Simulation summary

formula & symmetry & method & result \\
\hline
MnFeGa & #107 & r2SCAN & distance to the convex hull 98 meV per atom; cohesive energy per atom 3.65 eV per atom; density of states at the Fermi level 0.91 per eV per atom; unrenormalized Sommerfeld coefficient γ$_{0}$ 6.39 mJ/(mol K²); density ρ 7.50 g/cm3 \\
LaAl & #221 & PBEsol & average linear CTE at 300 K 10.18 10⁻⁶/K; Grüneisen parameter at 300 K 1.108; constant-pressure heat capacity (Cp) at 300 K 48.64 J/(mol K); S(298.15 K) 77.68 J/(mol K) \\